{"compound": "AuCuSnBi", "space_group": "P3m1", "method": "PBE", "unit cell volume (Z = 1) [Å³]": 91.64}
{"compound": "CsBe2BO3F2", "space_group": "R32", "method": "PBEsol", "unit cell volume (hexagonal axes, Z = 3) [Å³]": 365.8}
{"compound": "Hf2SSe5Sn", "space_group": "Cm, #8", "method": "rev-vdW-DF2", "unit cell volume [Å³]": 453.1, "number of atoms in the cell": 18, "volume per atom [Å³]": 25.17}
{"compound": "BaGeSi3O9", "space_group": "P-6c2", "method": "r2SCAN", "unit cell volume (Z = 2) [Å³]": 361.5, "volume per atom [Å³]": 12.91}
{"compound": "Au2BiIn3", "space_group": "R3m, #160", "method": "PET-OMAD-S (machine-learned potential)", "unit cell volume (hexagonal axes, 18 atoms) [Å³]": 444.0}
{"compound": "NiCuAl", "space_group": "I4mm", "method": "PBEsol", "unit cell volume [Å³]": 70.32, "number of atoms in the cell": 6, "volume per atom [Å³]": 11.72}
{"compound": "TiAs", "space_group": "P63/mmc", "method": "rev-vdW-DF2", "unit cell volume [Å³]": 137.3, "number of formula units Z": 4}
{"compound": "rock-salt LaAs", "space_group": "Fm-3m", "method": "BEEF-vdW", "unit cell volume (8 atoms) [Å³]": 241.0, "volume per atom [Å³]": 30.12}
{"compound": "CuMo2Rh", "space_group": "I4/mmm, #139", "method": "PBEsol", "unit cell volume (Z = 2) [Å³]": 110.7}
{"compound": "Fe3NiPt2", "space_group": "C2/m, #12", "method": "r2SCAN", "unit cell volume (12 atoms) [Å³]": 158.0, "volume per atom [Å³]": 13.17}
{"compound": "Ga5PAs4", "space_group": "R3m", "method": "MACE-MPA-0 (machine-learned potential)", "unit cell volume (hexagonal axes) [Å³]": 691.6, "number of formula units Z": 3}
{"compound": "CrS6Ta2", "space_group": "P-31m, #162", "method": "rev-vdW-DF2", "unit cell volume [Å³]": 169.4, "number of formula units Z": 1}
{"compound": "AlGaNb6", "space_group": "Pm-3, #200", "method": "MS0", "unit cell volume (8 atoms) [Å³]": 136.6}
{"compound": "AcCuF6", "space_group": "C2/m", "method": "HSE06", "unit cell volume [Å³]": 203.8, "number of atoms in the cell": 16}
{"compound": "GeSi3Sn4", "space_group": "Pmm2, #25", "method": "r2SCAN", "unit cell volume [Å³]": 219.6, "number of formula units Z": 1}
{"compound": "Al3MnRh2", "space_group": "P4/mmm, #123", "method": "PET-OMat-S (machine-learned potential)", "unit cell volume [Å³]": 79.88, "number of formula units Z": 1, "volume per atom [Å³]": 13.31}
{"compound": "Br4Cl2Cs2Se", "space_group": "I4/mmm, #139", "method": "r2SCAN", "unit cell volume (Z = 2) [Å³]": 616.9}
{"compound": "O5PSb", "space_group": "C2/c, #15", "method": "r2SCAN+rVV10", "unit cell volume (Z = 4) [Å³]": 344.4}
{"compound": "Sb2O(SeO3)2", "space_group": "Imm2", "method": "HSE06+D3", "unit cell volume [Å³]": 404.8, "number of atoms in the cell": 22}
{"compound": "BCaO4Y", "space_group": "R32, #155", "method": "r2SCAN", "unit cell volume (hexagonal axes, 63 atoms) [Å³]": 784.3}
{"compound": "La8SSe11", "space_group": "Pm, #6", "method": "N12", "unit cell volume [Å³]": 540.3, "number of formula units Z": 1}
{"compound": "FISn", "space_group": "Pnma, #62", "method": "r2SCAN+rVV10", "unit cell volume [Å³]": 322.9, "number of formula units Z": 4}
{"compound": "AlAs3GaIn", "space_group": "P3m1, #156", "method": "PBE+D3(BJ)", "unit cell volume [Å³]": 149.0, "number of atoms in the cell": 6}
{"compound": "PbSe4SiZn", "space_group": "I-4, #82", "method": "r2SCAN+rVV10", "unit cell volume (14 atoms) [Å³]": 397.6, "volume per atom [Å³]": 28.40}
{"compound": "Cd2NiO6Zn3", "space_group": "R3, #146", "method": "r2SCAN", "unit cell volume (hexagonal axes) [Å³]": 470.0, "number of atoms in the cell": 36, "volume per atom [Å³]": 13.05}
{"compound": "CdK4P2", "space_group": "R-3m, #166", "method": "LDA", "unit cell volume (hexagonal axes) [Å³]": 693.7, "number of formula units Z": 3}
{"compound": "AlMg2Si2", "space_group": "P-1, #2", "method": "r2SCAN", "unit cell volume [Å³]": 182.7, "number of formula units Z": 2}
{"compound": "LaO8V2Y", "space_group": "I-4, #82", "method": "r2SCAN0", "unit cell volume (24 atoms) [Å³]": 298.4, "volume per atom [Å³]": 12.43}
{"compound": "AuHgSc", "space_group": "Cmcm, #63", "method": "PBEsol", "unit cell volume (12 atoms) [Å³]": 230.8}
{"compound": "NbPt", "space_group": "P4/nmm, #129", "method": "PBEsol", "unit cell volume (Z = 2) [Å³]": 64.79}
{"compound": "K2O5Ti2", "space_group": "C2/m, #12", "method": "HSE06", "unit cell volume [Å³]": 281.7, "number of formula units Z": 2, "volume per atom [Å³]": 15.65}
{"compound": "AlBr3", "space_group": "P21/c, #14", "method": "PBEsol", "remark": "it relaxed far from the starting structure", "unit cell volume [Å³]": 628.3, "number of formula units Z": 4, "volume per atom [Å³]": 39.27}